Computed values

- Ti2MnIn (P4/mmm): r2SCAN meta-GGA calculated band gap 0.0 eV
- KSbB2O6 (Cc): HSE06 hybrid DFT calculated band gap 5.0 eV